Crystal, Symmetry, System, Method, Remark, Result, measured
Ti6In2O, P-3m1, -, PBEsol, -, wavenumber of the lowest-lying optical phonon at the Brillouin zone centre (negative if imaginary) 71.54 cm^-1, -
BaSr3Mg2, P4mm, -, r2SCAN, -, shear modulus μ 10.2 GPa; tensile modulus 25.0 GPa; Poisson's coefficient ν 0.23; ρ_calc 2.75 g cm⁻³; incompressibility K 15.3 GPa; universal anisotropy factor A_U 0.65, -
AgCuGeSe3, Cc, Al incorporated on the Ge sublattice, HSE06, -, (-/0) level relative to the valence band maximum 0.16 eV; (-/0) level's depth below the conduction band minimum 0.29 eV, -
SrCa2Al9, R-3m, -, r2SCAN, -, principal component of the electric field gradient at the strontium site 1.64 ×10²¹ V/m²; asymmetry parameter of the electric field gradient at Sr 0.00; Sr quadrupolar coupling magnitude 12.1 MHz; highest NQR transition frequency for Sr 2.01 MHz; principal component of the electric field gradient at the calcium site 0.28 ×10²¹ V/m²; asymmetry parameter of the electric field gradient at Ca 0.00, -
BaZnO2, Pnma, "(100) surface, 9.0 Å film", r2SCAN+SOC, -, surface ionisation energy 3.21 eV, -
BaCaTe4, P4/nbm, hole self-trapping, r2SCAN+rVV10, no self-trapped carrier was found, self-trapping energy 0.00 eV, -
Ba2Al2Ge2P, C2/m, -, r2SCAN, -, average Bader volume of Ba 28.4 Å^3; average Bader volume of Al 9.7 Å^3; average Bader volume of Ge 39.4 Å^3; average Bader volume of P 33.1 Å^3, -
Cu2AsO4, I41/amd, -, r2SCAN, -, calculated electronic band gap 0.00 eV, -
BiMgF6, P-31c, -, r2SCAN, -, calculated electronic band gap 0.41 eV, -
β-Nb2C, -, 300 K, r2SCAN, "metallic, and in good metals electrons carry most of the heat; the lattice part leaves out scattering by electrons, so may be too high", electronic thermal conductivity from the Wiedemann–Franz law at 300 K 20 W/(m·K); lattice thermal conductivity κ_L in the a direction 45 W/(m·K); lattice thermal conductivity along the b axis 45 W/(m·K); κ_lat (c axis) 48 W/(m·K), "Nb2C (hcp, P63/mmc): thermal conductivity = 17 W/(m K) (296 K)"
Ca2ScBiO6, R-3, -, r2SCAN, -, mean atomic volume 13.2 Å3/atom, -
Mg3HgS4, Pmn21, -, r2SCAN, -, 44 component of the elastic stiffness tensor in Voigt notation 16.9 GPa; 55 component of the elastic stiffness tensor in Voigt notation 16.9 GPa; 66 component of the elastic stiffness tensor in Voigt notation 18.5 GPa, -
CuCoCr3Te6, P312, -, r2SCAN, -, anisotropy field μ0H_A (self-consistent r2SCAN) 10.4 T; self-consistent r2SCAN magnetic hardness parameter 3.32; upper bound on the magnetic energy product calculated self-consistently with r²SCAN 44 kJ/m³; magnetic polarization (J = μ_0M) from r2SCAN 0.47 T, -
CdSiAs2 (110) with an AgGaSe2 (110) overlayer, -, -, r2SCAN+rVV10, not checked against measurements, valence band step from CdSiAs2 to AgGaSe2 -0.30 eV; conduction band step from CdSiAs2 to AgGaSe2 -0.59 eV, -
CdAl4As4S, R3m, -, r2SCAN+rVV10, -, bulk modulus 74 GPa, -
TiPtSi, Pnma, -, r2SCAN, -, shortest Pt–Si distance 2.39 angstrom; shortest Ti–Si distance 2.63 angstrom, -
Ta5Mo3, P2/m, -, r2SCAN, -, real dielectric function ε_1(633 nm) -0.55; imaginary permittivity ε″ at 633 nm 23, -
Y3Rh3In2Sn, Amm2, -, r2SCAN, -, n(Y 4d) per atom summed over filled states 2.0; DOS-weighted average of E − E_F over occupied Y 4d states -2.36 eV; n(Rh 4d) per atom summed over filled states 8.5; DOS-weighted average of E − E_F over occupied Rh 4d states -2.28 eV; n(In 5s) per atom summed over filled states 1.1; DOS-weighted average of E − E_F over occupied In 5s states -5.96 eV, -
ScMgZn11, C2/m, -, r2SCAN, -, interband part of Im ε(ω) at a photon energy of 3 eV 20; interband part of Im ε(ω) at a photon energy of 5 eV 3.5, -
monoclinic Ga2O3, -, N incorporated on the O sublattice next to Be incorporated on the Ga sublattice, HSE06, Be_Ga–N_O(+4) has rearranged away from the named sites; Be_Ga–N_O(+4) may not be converged; the host may rearrange around Be_Ga–N_O(+4), metastable (4+/5+) level relative to the valence band maximum 0.34 eV; metastable (4+/5+) level's depth below the conduction band minimum 3.84 eV, -
Mg4P6ON12, I-43m, -, r2SCAN, -, electronic part of the relative permittivity (ε_el) 3.64; ionic dielectric constant ε_ion 3.85; refractive index n 1.91; double refraction 0.000; R (below E_g) 0.097; electronic part of the polarisability (α_el) 29.6 Å³ per formula unit, -
NaTmS2, R-3m, -, r2SCAN, -, highest phonon frequency ω_max 315 cm^-1; highest zone-centre LO frequency 315 cm^-1; first moment of the normalized phonon density of states 182 cm^-1; Debye characteristic temperature from the first moment of the phonon spectrum 350 K; largest gap in the vibrational density of states (VDOS) 0 cm^-1; zero-point energy 33.9 meV atom⁻¹, -
C12H13N3O4, Cc, -, HSE06, -, calculated direct band gap 4.03 eV; calculated band gap with SOC 4.00 eV, -
MgZrN2, I41/amd, "missing Zr atom, under the most favorable growth conditions for the defect", r2SCAN with HSE06 band edges, -, ΔE_f(q = +2) with the Fermi energy at the VBM 5.23 eV; ΔE_f(q = -4) with the Fermi energy at the VBM 10.37 eV, -